MgZn3O4 (Pm-3m)
functional: MACE-MPA-0 (machine-learned potential)
cell volume: 80.63 Å³
number of atoms in the cell: 8

Th$_2$Sb$_2$AsS (Pmma)
functional: r2SCAN+rVV10
unit cell volume (Z = 2): 308.4 Å³

SrZnO2 (Pnma)
functional: MACE-MPA-0 (machine-learned potential)
cell volume: 228.5 Å³
number of formula units Z: 4
volume per atom: 14.28 Å³

V$_3$CrPt$_{12}$ (Im$\bar{3}$m)
functional: SevenNet-l3i5 (machine-learned potential)
unit-cell volume: 483.5 Å³
number of atoms in the cell: 32